Simulation summary

r2SCAN predicts that Mg2CuAg5 (Pbam) has a reflectance (450 nm) of 51 %, a reflectance (550 nm) of 84 %, a reflectance (633 nm) of 95 % and a reflectance (650 nm) of 95 %.